[PBEsol] rock-salt RbI in Fm-3m: volume of the conventional unit cell = 387.8 Å³, number of formula units Z = 4
[HSE06] Mg4GeSe3S2 in Cm: unit-cell volume (Z = 2) = 395.3 Å³, volume per atom = 19.77 Å³
[HSEsol] Pt3PdCo4 in I4/mmm, #139 (remark: doubtful: it relaxed to a cell whose proportions differ from the given one's by over 8%): unit cell volume = 218.8 Å³, number of atoms in the cell = 16
[PBEsol] ZnHg2MgSe4 in P-4m2, #115: cell volume = 212.0 Å³, number of formula units Z = 1, volume per atom = 26.50 Å³
[r2SCAN] BiHgRb2 in Cmcm, #63: volume of the unit cell (Z = 4) = 674.5 Å³
[PBE+U] Bi2PbEu2 in Ibam, #72: conventional cell volume (20 atoms) = 799.0 Å³, volume per atom = 39.95 Å³
[r2SCAN] Al8CO4N4 in P1, #1: volume of the unit cell = 189.9 Å³, number of formula units Z = 1
[PBE] La3In in Fm-3m: unit cell volume = 527.3 Å³, number of formula units Z = 4, volume per atom = 32.96 Å³
[PBEsol] Rb3ScF6 in Fm-3m: conventional cell volume (Z = 4) = 785.9 Å³, volume per atom = 19.65 Å³
[r2SCAN] ScNi5Zn7 in Imm2: cell volume = 340.1 Å³, number of formula units Z = 2, volume per atom = 13.08 Å³
[PBE] CrBO3 in R-3c: unit cell volume (hexagonal axes, Z = 6) = 265.2 Å³, volume per atom = 8.840 Å³
[r2SCAN] MoY6O12 in R-3, #148: unit cell volume (hexagonal axes) = 767.9 Å³, number of atoms in the cell = 57